Al1 N3 Sc2 in P-3m1 / PET-OMat-S (machine-learned potential) / volume of the conventional unit cell: 63.00 Å³ / number of atoms in the cell: 6 / volume per atom: 10.50 Å³
Hg3 La2 Pd4 Zn1 in C222 / GGA-PBEsol / volume of the conventional unit cell (20 atoms): 418.7 Å³
Al1 Ga1 O6 Si2 in P31m / MACE-MPA-0+D3(BJ) (machine-learned potential) / volume of the unit cell: 114.2 Å³ / number of atoms in the cell: 10
Ba2LaIn4B4N4 in Fmm2 / r²SCAN / volume of the conventional unit cell (Z = 4): 1255 Å³
Ge1 O4 Zr1 in I-4m2 / r²SCAN / volume of the unit cell (12 atoms): 148.8 Å³
Cd1 Pb1 S2 in Cm / GGA-PBE / cell volume V: 571.0 Å³ / number of formula units Z: 6 / volume per atom: 23.79 Å³
Bi1 Sb1 in R3m / GGA-PBEsol / volume of the conventional unit cell (hexagonal axes): 193.6 Å³ / number of formula units Z: 3 / volume per atom: 32.27 Å³
Al3 P1 S2 Se1 in Cm / r2SCAN+rVV10 / unit-cell volume (Z = 2): 322.8 Å³
Cu1 La2 O6 Pd1 in R-3 / SevenNet-l3i5 (machine-learned potential) / cell volume (hexagonal axes, Z = 3): 378.3 Å³
B4 Mg1 O7 in R-3 / r2SCAN+rVV10 / cell volume (hexagonal axes): 322.2 Å³ / number of formula units Z: 3 / volume per atom: 8.950 Å³
sudburyite (PdSb) in P63/mmc / GGA-PBE / unit-cell volume: 86.78 Å³ / number of atoms in the cell: 4 / volume per atom: 21.69 Å³
Ac1 Bi2 Hg1 Li2 in P-3m1 / SevenNet-0 (machine-learned potential) / unit cell volume: 167.3 Å³ / number of atoms in the cell: 6 / volume per atom: 27.89 Å³
Ca1 Cd2 Sr1 in Fm-3m / revPBE / volume of the conventional unit cell: 519.6 Å³ / number of formula units Z: 4
Cu4 Li1 Na3 O4 in Imm2 / MACE-MPA-0 (machine-learned potential) / volume of the conventional unit cell: 359.1 Å³ / number of atoms in the cell: 24
H1 Ni1 in Fm-3m / PET-OMat-S (machine-learned potential) / cell volume V: 51.18 Å³ / number of atoms in the cell: 8
Pb3 Se3 Sn1 Te1 in Pm / rVV10 / unit cell volume: 253.9 Å³ / number of formula units Z: 1
Mg2 Sc2 Zr1 in I4/mmm / HSE / unit-cell volume: 236.0 Å³ / number of atoms in the cell: 10 / volume per atom: 23.60 Å³
CsSn2I5 in I4/mcm / r2SCAN+rVV10 / cell volume: 1297 Å³ / number of atoms in the cell: 32 / volume per atom: 40.52 Å³
MgCdZnO3 in Cm / r²SCAN / unit cell volume (Z = 4): 315.6 Å³
La1 O6 Pt1 Sb1 in P312 / r²SCAN / unit-cell volume (Z = 1): 125.6 Å³
Al1 Sb1 Te1 in C2/m / r2SCANh / cell volume V: 858.7 Å³ / number of formula units Z: 8
Ba1 Cl6 Na2 Sn1 in R3 / PET-OMAD-S (machine-learned potential) / volume of the conventional unit cell (hexagonal axes): 858.1 Å³ / number of atoms in the cell: 30
Ca1 Ga2 Rh1 in Pnma / r²SCAN / volume of the conventional unit cell (16 atoms): 299.5 Å³
LiO2 in Pbca / r²SCAN / unit cell volume: 224.3 Å³ / number of formula units Z: 8 / volume per atom: 9.347 Å³
Cl2 Hg3 Te2 in I213 / r2SCAN+rVV10 / volume of the unit cell (28 atoms): 807.2 Å³ / volume per atom: 28.83 Å³
Ta3Mo4 in R-3m / GGA-PBEsol / cell volume (hexagonal axes): 340.1 Å³ / number of atoms in the cell: 21
Nb1 O5 Ta1 in Pm / GGA-PBE / cell volume V: 98.02 Å³ / number of atoms in the cell: 7 / volume per atom: 14.00 Å³
Al3 As1 P1 Sb1 in P3m1 / GGA-PBEsol / cell volume V (12 atoms): 287.7 Å³
O2 Sr1 Zn1 in Pnma / rigid-ion Morse (force field) / conventional cell volume: 222.9 Å³ / number of formula units Z: 4
In3 O2 Sr7 in I4/mmm / r²SCAN / unit cell volume (24 atoms): 747.8 Å³
LaPd in P21/m / BEEF-vdW / unit-cell volume (4 atoms): 106.1 Å³
Hf1 O4 Sn1 in C2/m / GGA-PBE / unit cell volume: 340.9 Å³ / number of atoms in the cell: 24